crystal; symmetry; method; result
Rb3CrH6; I4/mmm; LDA+U; "volume of the conventional unit cell 315.7 Å³; number of formula units Z 2"
MgMnTe2; P-4m2; r2SCAN+rVV10; "cell volume V 128.6 Å³; number of atoms in the cell 4"
AuMnS4Zr; Imma; r2SCAN; "conventional cell volume 576.8 Å³; number of formula units Z 4"
AsOTa; C2/m; PBEsol; cell volume V (24 atoms) 482.0 Å³
CuGaCl4; Cmmm; rev-vdW-DF2; conventional cell volume (12 atoms) 253.9 Å³
CHf2N4SiZr6; C2; r2SCAN; volume of the conventional unit cell (28 atoms) 423.3 Å³
CsBiN; C2/m; PET-OMAD-S (machine-learned potential); "unit cell volume 459.3 Å³; number of atoms in the cell 12; volume per atom 38.27 Å³"
Be2Cd3SSe4; R3m; r2SCAN; "volume of the unit cell (hexagonal axes) 700.7 Å³; number of formula units Z 3"
GeScTe; P-3m1; r2SCAN; "volume of the conventional unit cell 159.0 Å³; number of formula units Z 2"
BaLaAgS3; Cmcm; r2SCAN; "cell volume V (24 atoms) 634.3 Å³; volume per atom 26.43 Å³"
TlFeO2; R-3m; r2SCAN; cell volume V (hexagonal axes, Z = 3) 160.8 Å³
C2TaY; R-3m; PBEsol; "unit cell volume (hexagonal axes) 154.0 Å³; number of atoms in the cell 12; volume per atom 12.84 Å³"
rock-salt HfN; Fm-3m; PET-OMAD-S (machine-learned potential); "unit cell volume 90.94 Å³; number of atoms in the cell 8; volume per atom 11.37 Å³"
F5NiRh; Cmcm; PBE+U; "volume of the conventional unit cell (Z = 4) 375.5 Å³; volume per atom 13.41 Å³"
BiClPbS3; C2/m; r2SCAN+rVV10; volume of the conventional unit cell (24 atoms) 594.7 Å³
ordered Cd0.5Zn0.5Te; R3m; PBEsol+D3(BJ); volume of the unit cell (hexagonal axes, 12 atoms) 358.4 Å³
Y(OH)3 (yttrium trihydroxide); P21; r2SCAN+rVV10; conventional cell volume (Z = 2) 118.4 Å³
Al3GaPd4; R3; r2SCAN; "unit-cell volume (hexagonal axes) 346.8 Å³; number of formula units Z 3; volume per atom 14.45 Å³"
Be2CuGaS4; I-42m; r2SCAN; "unit cell volume 262.9 Å³; number of formula units Z 2"
Al2Cu; Pmmm; r2SCAN+D3(BJ)-ATM+SOC; "cell volume V (6 atoms) 84.33 Å³; volume per atom 14.06 Å³"
CoNb; R-3m; HISS; "volume of the unit cell (hexagonal axes) 92.71 Å³; number of atoms in the cell 6"
Cd3HgTe4; R3m; r2SCAN; "cell volume V (hexagonal axes) 847.5 Å³; number of formula units Z 3; volume per atom 35.31 Å³"
Mo2N3TiZr6; C2/m; r2SCAN; unit cell volume (24 atoms) 403.0 Å³
Bi2S2Te; C2/m; rev-vdW-DF2; "cell volume (Z = 2) 288.9 Å³; volume per atom 28.89 Å³"
Bi4CuPd15; P4/mmm; r2SCAN; "unit cell volume 332.6 Å³; number of formula units Z 1; volume per atom 16.63 Å³"
Si3Y2; P-1; r2SCAN; "cell volume 409.2 Å³; number of atoms in the cell 20"
Fe2CoIr; Fm-3m; r2SCAN+rVV10; "unit-cell volume 201.1 Å³; number of formula units Z 4"
Mo8Ta; I4/mmm; r2SCAN; "unit cell volume 285.5 Å³; number of formula units Z 2; volume per atom 15.86 Å³"
ordered Sr2Ta1.5Nb0.5O7; Amm2; SevenNet-l3i5 (machine-learned potential); "unit cell volume 636.8 Å³; number of atoms in the cell 44"
PbI2; P-62m; PBE; "unit cell volume (9 atoms) 336.9 Å³; volume per atom 37.43 Å³"
ZnCo2O4; Fd-3m; BLYP; "unit cell volume 560.6 Å³; number of atoms in the cell 56"
SnB2TiO6; R-3; MACE-MPA-0 (machine-learned potential); cell volume (hexagonal axes, Z = 3) 343.2 Å³